Simulation summary

Formula, Space group, experimental value, Method, Remark, Result
Sc7PS5, #63, -, r2SCAN, -, energy above the convex hull 23 meV/atom; energy of cohesion 5.46 eV per atom; density of states at the Fermi level 0.47 per eV per atom; bare electronic specific heat coefficient γ 14.3 mJ/(mol K²); crystal density 3.56 g/cm3
Hf4ZnInC2, #187, -, r2SCAN, -, energy above the convex hull 59 meV/atom; energy of cohesion 6.28 eV per atom; density of states at the Fermi level 0.41 per eV per atom; bare electronic specific heat coefficient γ 7.68 mJ/(mol K²); crystal density 11.24 g/cm3; spin-orbit-corrected formation energy per atom -0.712 eV per atom
La2NiRh3Ge4, #115, -, r2SCAN, -, energy above the convex hull 71 meV/atom; energy of cohesion 5.28 eV per atom; density of states at the Fermi level 0.60 per eV per atom; bare electronic specific heat coefficient γ 14.2 mJ/(mol K²); crystal density 8.45 g/cm3
La2Pd5Zn2, P4/mmm, -, r2SCAN, -, energy above the convex hull 72 meV/atom; energy of cohesion 4.20 eV per atom; density of states at the Fermi level 0.44 per eV per atom; bare electronic specific heat coefficient γ 9.45 mJ/(mol K²); crystal density 9.19 g/cm3
Dy5Tl3, #140, -, r2SCAN, 4f levels left out, energy above the convex hull 30 meV/atom; density of states at the Fermi level 0.54 per eV per atom; bare electronic specific heat coefficient γ 10.24 mJ/(mol K²); crystal density 10.33 g/cm3; spin-orbit-corrected formation energy per atom -0.467 eV per atom
FePd5Ag2, #139, -, r2SCAN, -, energy above the convex hull 13 meV/atom; energy of cohesion 3.97 eV per atom; density of states at the Fermi level 0.54 per eV per atom; bare electronic specific heat coefficient γ 10.16 mJ/(mol K²); crystal density 10.96 g/cm3
Y4CuAl3, #123, -, r2SCAN, -, energy above the convex hull 52 meV/atom; energy of cohesion 4.27 eV per atom; density of states at the Fermi level 0.58 per eV per atom; bare electronic specific heat coefficient γ 11.04 mJ/(mol K²); crystal density 4.55 g/cm3
FeRhSbO6, #163, -, r²SCAN+U, -, energy above the convex hull 120 meV/atom; density of states at the Fermi level 0.25 per eV per atom; bare electronic specific heat coefficient γ 5.22 mJ/(mol K²); crystal density 6.39 g/cm3; spin-orbit-corrected formation energy per atom -1.357 eV per atom
TaMoGa, #107, -, r2SCAN, -, energy above the convex hull 76 meV/atom; energy of cohesion 5.69 eV per atom; density of states at the Fermi level 0.32 per eV per atom; bare electronic specific heat coefficient γ 2.22 mJ/(mol K²); crystal density 11.87 g/cm3; spin-orbit-corrected formation energy per atom -0.214 eV per atom
YNi2Al2, #139, -, r2SCAN, -, energy above the convex hull 46 meV/atom; energy of cohesion 4.72 eV per atom; density of states at the Fermi level 0.65 per eV per atom; bare electronic specific heat coefficient γ 7.60 mJ/(mol K²); crystal density 5.36 g/cm3
Y3Mg3Ir2Zn, #189, -, r2SCAN, -, energy above the convex hull 26 meV/atom; energy of cohesion 4.25 eV per atom; density of states at the Fermi level 0.54 per eV per atom; bare electronic specific heat coefficient γ 11.52 mJ/(mol K²); crystal density 6.95 g/cm3; spin-orbit-corrected formation energy per atom -0.544 eV per atom
Zr3Pt2Ga4, #12, -, r2SCAN, -, energy above the convex hull 67 meV/atom; energy of cohesion 5.29 eV per atom; density of states at the Fermi level 0.36 per eV per atom; bare electronic specific heat coefficient γ 7.74 mJ/(mol K²); crystal density 10.02 g/cm3; spin-orbit-corrected formation energy per atom -0.864 eV per atom
Ba2Ag2In, #127, -, r2SCAN, -, energy above the convex hull 82 meV/atom; energy of cohesion 2.77 eV per atom; density of states at the Fermi level 0.75 per eV per atom; bare electronic specific heat coefficient γ 8.85 mJ/(mol K²); crystal density 6.15 g/cm3
Sc2Mg2Hf, #139, -, r2SCAN, -, energy above the convex hull 0.0 meV/atom; energy of cohesion 3.60 eV per atom; density of states at the Fermi level 0.73 per eV per atom; bare electronic specific heat coefficient γ 8.60 mJ/(mol K²); crystal density 4.55 g/cm3; spin-orbit-corrected formation energy per atom -0.036 eV per atom
Sc5Zr2, #15, -, r2SCAN, -, energy above the convex hull 15 meV/atom; energy of cohesion 4.49 eV per atom; density of states at the Fermi level 0.95 per eV per atom; bare electronic specific heat coefficient γ 15.75 mJ/(mol K²); crystal density 3.97 g/cm3
Mg5AgZn4, #123, -, r2SCAN, -, energy above the convex hull 52 meV/atom; energy of cohesion 1.83 eV per atom; density of states at the Fermi level 0.28 per eV per atom; bare electronic specific heat coefficient γ 6.6 mJ/(mol K²); crystal density 4.66 g/cm3
ScTa2Fe3, #123, -, r2SCAN, -, energy above the convex hull 75 meV/atom; energy of cohesion 5.70 eV per atom; density of states at the Fermi level 0.51 per eV per atom; bare electronic specific heat coefficient γ 7.20 mJ/(mol K²); crystal density 10.83 g/cm3; spin-orbit-corrected formation energy per atom -0.053 eV per atom
Cs2AgAuCl6, #225, -, r²SCAN+rVV10, -, energy above the convex hull 32 meV/atom; energy of cohesion 2.99 eV per atom; density of states at the Fermi level 0.23 per eV per atom; bare electronic specific heat coefficient γ 5.4 mJ/(mol K²); crystal density 4.88 g/cm3; spin-orbit-corrected formation energy per atom -1.352 eV per atom
parkerite-type Ni3Bi2Se2, -, "density 9.21 g/cm³ (Bi2Ni3S2 type (parkerite), single crystal, X-ray density, X-ray diffraction)", r2SCAN, -, energy above the convex hull 0.0 meV/atom; energy of cohesion 3.60 eV per atom; density of states at the Fermi level 0.31 per eV per atom; bare electronic specific heat coefficient γ 5.18 mJ/(mol K²); crystal density 9.15 g/cm3; spin-orbit-corrected formation energy per atom -0.202 eV per atom
Zr3Pt2AuZn3, #189, -, r2SCAN, -, energy above the convex hull 0.0 meV/atom; energy of cohesion 4.83 eV per atom; density of states at the Fermi level 0.58 per eV per atom; bare electronic specific heat coefficient γ 12.24 mJ/(mol K²); crystal density 11.08 g/cm3; spin-orbit-corrected formation energy per atom -0.814 eV per atom
W2Co, I4/mcm, -, r2SCAN, -, energy above the convex hull 113 meV/atom; energy of cohesion 6.77 eV per atom; density of states at the Fermi level 0.78 per eV per atom; bare electronic specific heat coefficient γ 5.52 mJ/(mol K²); crystal density 16.91 g/cm3; spin-orbit-corrected formation energy per atom 0.123 eV per atom
La2Cu3AgGa4, #115, -, r2SCAN, -, energy above the convex hull 32 meV/atom; energy of cohesion 3.84 eV per atom; density of states at the Fermi level 0.60 per eV per atom; bare electronic specific heat coefficient γ 14.2 mJ/(mol K²); crystal density 7.48 g/cm3
CoNiRhPt, I-4m2, -, r2SCAN, -, energy above the convex hull 0.0 meV/atom; energy of cohesion 5.22 eV per atom; density of states at the Fermi level 0.69 per eV per atom; bare electronic specific heat coefficient γ 6.52 mJ/(mol K²); crystal density 13.34 g/cm3; spin-orbit-corrected formation energy per atom -0.093 eV per atom
BaYZn2, #123, -, r2SCAN, -, energy above the convex hull 86 meV/atom; energy of cohesion 2.53 eV per atom; density of states at the Fermi level 0.69 per eV per atom; bare electronic specific heat coefficient γ 6.52 mJ/(mol K²); crystal density 5.41 g/cm3